Q: What does r²SCAN+rVV10 give for AsCsKNa (No. 164)?
A: The unit cell volume is 283.6 Å³ and the number of atoms in the cell is 8.

Task: estimate the PET-OMat-S (machine-learned potential) result for CdHgSeTe₃Zn₂ (No. 8).
Answer: unit cell volume 503.1 Å³, number of formula units Z 2 and volume per atom 31.45 Å³

Task: estimate the rev-vdW-DF2 result for AlAs₂Ga₂InP₂ (No. 6).
Answer: unit-cell volume 188.3 Å³, number of atoms in the cell 8 and volume per atom 23.54 Å³

Q: What does LDA give for GeSc4STe6 (P-3m1)?
A: The volume of the conventional unit cell (Z = 1) is 311.0 Å³.

Q: What does r²SCAN+U give for Cr₈O₄₈SrTe₈Y₇ (No. 2)?
A: The unit cell volume is 892.8 Å³ and the number of atoms in the cell is 72.

Task: estimate the r²SCAN+rVV10 result for Cl₆K₂Mn (No. 225).
Answer: volume of the conventional unit cell 873.4 Å³ and number of atoms in the cell 36

Task: estimate the GGA-PBEsol result for Fe₃InSn₂ (No. 191) (remark: not the ground state).
Answer: unit cell volume (Z = 1) 103.0 Å³

Q: What does rVV10 give for Al₂NP (No. 187)?
A: The unit-cell volume is 84.41 Å³, the number of atoms in the cell is 4 and the volume per atom is 21.10 Å³.

Q: What does PET-OMAD-S+D3(BJ) (machine-learned potential) give for HfO₃Sn (No. 160)?
A: The unit-cell volume (hexagonal axes, 15 atoms) is 206.8 Å³.

Q: What does LAK give for As₂HgK₂Na₂ (No. 166)?
A: The volume of the conventional unit cell (hexagonal axes, Z = 3) is 710.6 Å³.

Q: What does HSE06+D3 give for C7H9N (C2/c) (remark: doubtful: two programs disagree under rVV10)?
A: The unit cell volume is 608.2 Å³ and the number of atoms in the cell is 68.

Q: What does r²SCAN+rVV10 give for Cs6BaBr8 (R-3)?
A: The volume of the conventional unit cell (hexagonal axes) is 2003 Å³ and the number of atoms in the cell is 45.

Task: estimate the r²SCAN result for In (No. 229).
Answer: cell volume (2 atoms) 53.25 Å³

Task: estimate the HSE result for CdHgSeTe (No. 156).
Answer: volume of the unit cell 258.0 Å³ and number of formula units Z 2

Task: estimate the GGA-PBEsol result for AlAs₄Ga₃ (No. 115).
Answer: unit cell volume 181.6 Å³, number of formula units Z 1 and volume per atom 22.71 Å³

Task: estimate the r²SCAN result for GdLi₂N₃Si (No. 12).
Answer: unit cell volume 352.5 Å³, number of atoms in the cell 28 and volume per atom 12.59 Å³

Q: What does LDA give for ZnSe (Fm-3m)?
A: The unit cell volume is 144.8 Å³ and the number of formula units Z is 4.

Q: What does AM05 give for CGeSi₆ (No. 160)?
A: The cell volume (hexagonal axes, 24 atoms) is 425.7 Å³.

Q: What does SevenNet-l3i5 (machine-learned potential) give for N₂SiZn (No. 156)?
A: The conventional cell volume (Z = 1) is 43.14 Å³.

Q: What does PBE+U give for MnO₆V₅ (No. 12)?
A: The unit-cell volume (Z = 2) is 255.6 Å³.

Task: estimate the SCAN result for RbS₂Y (No. 166).
Answer: volume of the unit cell (hexagonal axes) 327.0 Å³, number of formula units Z 3 and volume per atom 27.25 Å³

Task: estimate the GGA-PBE result for AlCuOSe (No. 160).
Answer: unit cell volume (hexagonal axes, Z = 3) 189.0 Å³

Q: What does GGA-PBEsol give for Pb₅Se₆Sr (No. 12)?
A: The unit-cell volume is 687.7 Å³ and the number of formula units Z is 2.

Task: estimate the rVV10 result for HfSn3Se8 (P-3m1).
Answer: volume of the unit cell (12 atoms) 322.5 Å³

Task: estimate the r²SCAN result for LiPSr (No. 187).
Answer: volume of the conventional unit cell (3 atoms) 67.51 Å³ and volume per atom 22.50 Å³

Task: estimate the rVV10 result for AlB2N2P (Amm2).
Answer: cell volume (Z = 4) 319.9 Å³ and volume per atom 13.33 Å³

Q: What does GGA-PBEsol give for AsRhS (No. 31)?
A: The cell volume is 98.71 Å³ and the number of atoms in the cell is 6.

Q: What does r²SCAN give for Ga₂STe (No. 160)?
A: The conventional cell volume (hexagonal axes) is 265.2 Å³ and the number of atoms in the cell is 12.

Task: estimate the r²SCAN result for PRuY₂ (No. 38).
Answer: volume of the unit cell (8 atoms) 167.3 Å³

Q: What does GGA-PBEsol give for CaPd₅ (No. 191)?
A: The unit cell volume is 104.8 Å³, the number of atoms in the cell is 6 and the volume per atom is 17.47 Å³.

Q: What does r²SCAN give for CoInRh₂Sc₄ (No. 166)?
A: The unit cell volume (hexagonal axes) is 427.2 Å³ and the number of formula units Z is 3.

Q: What does GGA-PBEsol give for Pd₂TiZn₃ (No. 99)?
A: The volume of the unit cell is 85.53 Å³, the number of formula units Z is 1 and the volume per atom is 14.26 Å³.